Computed values

Q: What does HSE06 give for CrN2 (space group P-6m2)?
A: The calculated band gap is 0.76 eV.